Calculated properties

Calculations on cubic ScPt$_{2}$Ga in No. 225 with PBEsol yield a volume of the conventional unit cell of 253.5 Å³ and a number of formula units Z of 4.
Calculations on monoclinic WNi$_{2}$Pt$_{2}$ in No. 12 with BEEF-vdW yield a volume of the conventional unit cell (Z = 2) of 138.9 Å³.
With r2SCAN+rVV10, we obtain for CsRbTaVN4 in I-4 a volume of the conventional unit cell (Z = 2) of 300.3 Å³.
Calculations on β-magnesium molybdate in No. 12 with r2SCAN yield a volume of the conventional unit cell of 642.2 Å³ and a number of atoms in the cell of 48.
With r2SCAN, we obtain for monoclinic In$_{2}$AlGa$_{5}$As$_{8}$ in No. 8 a volume of the conventional unit cell of 773.1 Å³ and a number of formula units Z of 2.
With N12, we obtain for trigonal LaLiCu$_{2}$Ni$_{2}$ in No. 164 a volume of the conventional unit cell (6 atoms) of 92.43 Å³ and a volume per atom of 15.41 Å³.
With HSE06, we obtain for AgCu2AsSe4 in I-42m a volume of the conventional unit cell (Z = 2) of 368.5 Å³.
With MACE-MPA-0 (machine-learned potential), we obtain for rhombohedral Na$_{2}$TaNbO$_{6}$ in No. 146 a volume of the conventional unit cell (hexagonal axes) of 372.2 Å³ and a number of formula units Z of 3.
With SevenNet-l3i5 (machine-learned potential), we obtain for tetragonal CaMnAsH in No. 129 a volume of the conventional unit cell (8 atoms) of 135.6 Å³ and a volume per atom of 16.95 Å³.
Calculations on hexagonal Sc$_{6}$RuTe$_{2}$ in No. 189 with MACE-MPA-0 (machine-learned potential) yield a volume of the conventional unit cell of 201.9 Å³ and a number of formula units Z of 1.
Calculations on orthorhombic BaCaMo$_{4}$O$_{8}$ in No. 38 with HSE06 yield a volume of the conventional unit cell of 327.4 Å³ and a number of formula units Z of 2.
With r2SCAN, we obtain for orthorhombic LaRhAu in No. 51 a volume of the conventional unit cell of 141.3 Å³ and a number of formula units Z of 2.
With r2SCAN+rVV10, we obtain for ThIrCl in P-3m1 a volume of the conventional unit cell of 156.0 Å³ and a number of formula units Z of 2.
With r2SCAN, we obtain for tetragonal Na$_{5}$Co$_{2}$S$_{5}$ in No. 107 a volume of the conventional unit cell (24 atoms) of 495.8 Å³ and a volume per atom of 20.66 Å³.
With PBEsol, we obtain for cubic zirconium monophosphide a volume of the conventional unit cell (8 atoms) of 143.4 Å³ and a volume per atom of 17.92 Å³.
With vdW-DF2, we obtain for trigonal In$_{5}$GaSb$_{5}$As in No. 156 a volume of the conventional unit cell (12 atoms) of 452.1 Å³ and a volume per atom of 37.67 Å³.
With LDA, we obtain for PbGe2Si5 in Pmm2 a volume of the conventional unit cell of 178.1 Å³ and a number of formula units Z of 1.
Calculations on orthorhombic Ge$_{2}$N$_{2}$O in No. 36 with MACE-MPA-0 (machine-learned potential) yield a volume of the conventional unit cell (20 atoms) of 283.1 Å³.
Calculations on trigonal Zr$_{6}$C in No. 162 with MS0 yield a volume of the conventional unit cell (7 atoms) of 148.0 Å³.
Calculations on Hf4CN3 in Pm-3m with LDA yield a volume of the conventional unit cell (Z = 1) of 90.70 Å³.
Calculations on rhombohedral Sc$_{4}$Ag$_{2}$CuAl in No. 166 with PET-OMat-S (machine-learned potential) yield a volume of the conventional unit cell (hexagonal axes, Z = 3) of 466.8 Å³.
Calculations on monoclinic ordered InP$_{0.4}$As$_{0.2}$Sb$_{0.4}$ in No. 8 with r2SCAN yield a volume of the conventional unit cell (20 atoms) of 596.1 Å³ and a volume per atom of 29.80 Å³.
With HSE06, we obtain for HfTaNi4Si4 in Cmmm a volume of the conventional unit cell (20 atoms) of 259.2 Å³.
Calculations on monoclinic Ca$_{3}$Zn$_{4}$Ga$_{2}$ in No. 12 with r2SCAN yield a volume of the conventional unit cell (18 atoms) of 385.7 Å³.